MACE-MPA-0 (machine-learned potential) predicts that Li2SrNb2O7 (I4/mmm) has a unit cell volume of 298.7 Å³, a number of atoms in the cell of 24 and a volume per atom of 12.44 Å³.

r2SCAN meta-GGA gives tetragonal CdPb$_6$S$_7$ (I4/mmm) a unit cell volume (Z = 2) of 728.8 Å³.

r2SCAN meta-GGA gives monoclinic AuBiSe$_3$Sr (P2$_1$/m) a cell volume V of 319.3 Å³, a number of formula units Z of 2 and a volume per atom of 26.60 Å³.

HSE06 hybrid DFT predicts that cubic Na$_2$O$_{12}$S$_3$Sr$_2$ (I2$_1$3) has a unit cell volume of 1100 Å³, a number of formula units Z of 4 and a volume per atom of 14.47 Å³.

r2SCAN+rVV10 predicts that tetragonal Al$_2$SnTe (I$\bar{4}$2d) has a unit-cell volume (Z = 4) of 480.2 Å³ and a volume per atom of 30.01 Å³.

DFT (PBEsol) predicts that tetragonal BaLu$_3$ (P4/mmm) has a volume of the conventional unit cell of 128.4 Å³ and a number of atoms in the cell of 4.

r2SCAN meta-GGA predicts that MgLu2IrO6 (R-3) has a cell volume (hexagonal axes, 30 atoms) of 349.7 Å³.

PET-OMat-S (machine-learned potential) gives CMoN3Nb3 (#25) a conventional cell volume (Z = 1) of 87.43 Å³ and a volume per atom of 10.93 Å³.

r2SCAN meta-GGA gives tetragonal C$_4$HgMgN$_4$S$_4$ (I$\bar{4}$) a conventional cell volume (28 atoms) of 570.3 Å³.

DFT (PBEsol) predicts that rhombohedral NaSe$_2$Y (R$\bar{3}$m) has a unit-cell volume (hexagonal axes, Z = 3) of 299.2 Å³ and a volume per atom of 24.93 Å³.

DFT-LDA gives rhombohedral AsBi$_2$S (R$\bar{3}$m) a unit cell volume (hexagonal axes, Z = 3) of 298.6 Å³ and a volume per atom of 24.88 Å³.

DFT (PBE) predicts that ErCo9Si2 (I41/amd) has a unit cell volume of 579.8 Å³ and a number of formula units Z of 4.

PET-OMat-S (machine-learned potential) gives tetragonal NiPt$_8$ (I4/mmm) a cell volume V of 272.5 Å³ and a number of atoms in the cell of 18.

PET-OMAD-S (machine-learned potential) predicts that orthorhombic Sc$_2$Se$_2$Te (Immm) has a volume of the conventional unit cell (Z = 2) of 257.4 Å³.

SevenNet-l3i5 (machine-learned potential) gives trigonal AsIn$_4$N$_3$ (P3m1) a conventional cell volume (8 atoms) of 149.9 Å³ and a volume per atom of 18.74 Å³.

r2SCAN+U gives FeO (Immm) a unit-cell volume (Z = 2) of 40.84 Å³.

rMS-RPBEl predicts that monoclinic Ag$_3$As$_2$O$_8$Sc (C2/m) has a volume of the conventional unit cell (Z = 2) of 403.8 Å³.

HSE06 hybrid DFT gives YNiCuSi2 (I-4m2) a unit-cell volume of 151.9 Å³ and a number of formula units Z of 2.

r2SCAN meta-GGA gives Ce2ReC2 (Pnma) a volume of the unit cell (Z = 4) of 347.4 Å³.

r2SCAN meta-GGA gives monoclinic La$_2$N$_3$Sc (P2$_1$/m) a cell volume of 391.4 Å³ and a number of formula units Z of 4.

DFT (PBEsol) gives orthorhombic MoPtSi$_3$W (Amm2) a volume of the conventional unit cell of 168.6 Å³, a number of atoms in the cell of 12 and a volume per atom of 14.05 Å³.

r2SCAN meta-GGA predicts that tetragonal HgInNaSc (P4/nmm) has a volume of the conventional unit cell (Z = 2) of 180.1 Å³.

PET-OMat-S (machine-learned potential) gives triclinic B$_2$Na$_6$SSe$_5$ (P1) a unit cell volume (14 atoms) of 336.6 Å³.

SevenNet-l3i5 (machine-learned potential) predicts that Cu3AsSe3 (R3c) has a cell volume V (hexagonal axes) of 850.1 Å³ and a number of atoms in the cell of 42.